r2SCAN run on Hf4AlC2Se in No. 187 finished: unit cell volume = 129.7 Å³, number of atoms in the cell = 8, volume per atom = 16.22 Å³
HSE06 run on TiSnO4 in No. 65 finished: conventional cell volume (12 atoms) = 133.9 Å³
rev-vdW-DF2 run on TlAl2CAs in No. 99 finished: unit cell volume = 103.4 Å³, number of formula units Z = 1
PBEsol run on Co2Ni3Si10 in Immm finished: volume of the unit cell = 380.5 Å³, number of formula units Z = 2, volume per atom = 12.68 Å³
PBEsol run on NbFeNi in No. 28 finished: cell volume (12 atoms) = 149.8 Å³, volume per atom = 12.49 Å³
r2SCAN run on melilite-type Sr2ZnSi2O7 finished: conventional cell volume (24 atoms) = 331.0 Å³
r2SCAN run on HfTi2P in No. 63 finished: unit cell volume (Z = 4) = 264.5 Å³
PET-OMAD-S (machine-learned potential) run on rock-salt RbI in Fm-3m finished: unit-cell volume (Z = 4) = 388.2 Å³
r2SCAN run on PtGeTe in No. 198 finished: cell volume = 249.4 Å³, number of atoms in the cell = 12
r2SCAN run on Mg2TiSnO6 in No. 146 finished: unit cell volume (hexagonal axes) = 323.0 Å³, number of atoms in the cell = 30, volume per atom = 10.77 Å³
PBEsol run on Sc3AlN4 in No. 221 finished: cell volume = 84.53 Å³, number of formula units Z = 1, volume per atom = 10.57 Å³
r2SCAN run on LaYNiCu in No. 38 finished: volume of the unit cell (8 atoms) = 178.6 Å³, volume per atom = 22.33 Å³
PBE+D3(BJ) run on BiP in No. 160 finished: conventional cell volume (hexagonal axes, 6 atoms) = 148.4 Å³, volume per atom = 24.74 Å³
MACE-MPA-0 (machine-learned potential) run on CaCd2ZnO4 in No. 1 finished: conventional cell volume (Z = 2) = 255.0 Å³, volume per atom = 15.94 Å³
PBEsol run on CoNi2Te2 in No. 72 finished: cell volume V = 313.8 Å³, number of formula units Z = 4
PBEsol run on TiPtAl2 in No. 11 finished: cell volume V (8 atoms) = 120.0 Å³
MACE-MPA-0 (machine-learned potential) run on TaCu in Cmcm finished: unit cell volume = 120.9 Å³, number of atoms in the cell = 8, volume per atom = 15.12 Å³
r2SCAN run on Ca2Ni17 in No. 166 finished: cell volume V (hexagonal axes) = 702.8 Å³, number of atoms in the cell = 57
B3LYP run on CsSnI3 in No. 62 (remark: it relaxed far from the starting structure) finished: unit cell volume (Z = 4) = 1023 Å³
LDA run on Pd3PtGe4 in Pm finished: volume of the unit cell (Z = 1) = 125.5 Å³, volume per atom = 15.69 Å³
MACE-MPA-0 (machine-learned potential) run on ZrRuFeSn in No. 216 finished: unit cell volume = 259.7 Å³, number of formula units Z = 4
r2SCAN run on Ca3Si2N2 in No. 11 finished: volume of the conventional unit cell = 259.3 Å³, number of atoms in the cell = 14
r²SCAN+rVV10 run on Ca3LaNi2 in No. 12 finished: volume of the unit cell = 685.9 Å³, number of formula units Z = 4, volume per atom = 28.58 Å³
r2SCAN run on HgGeS in No. 59 (remark: doubtful: it relaxed to a cell whose proportions differ from the given one's by over 8%) finished: volume of the conventional unit cell = 151.6 Å³, number of formula units Z = 2
AM05 run on Au2Sb in No. 225 finished: volume of the conventional unit cell (12 atoms) = 273.4 Å³, volume per atom = 22.79 Å³
r²SCAN+D4 run on As2O3 in P1 finished: unit-cell volume = 333.4 Å³, number of formula units Z = 4
PET-MAD-S 1.6+D3(BJ) (machine-learned potential) run on Al6P4SbAs in No. 6 finished: unit cell volume = 263.0 Å³, number of formula units Z = 1
r2SCAN run on TiSi in Cmmm finished: volume of the unit cell = 57.49 Å³, number of atoms in the cell = 4
PBEsol run on ThPt4Si in No. 191 finished: unit cell volume = 211.2 Å³, number of formula units Z = 2, volume per atom = 17.60 Å³
HSE06 run on InGaAl2N4 in No. 25 finished: cell volume = 94.03 Å³, number of formula units Z = 1
PBEsol run on B5N3As2 in No. 44 finished: volume of the conventional unit cell (20 atoms) = 171.3 Å³, volume per atom = 8.567 Å³
r2SCAN run on L-SbOF in Pnma finished: cell volume = 202.8 Å³, number of formula units Z = 4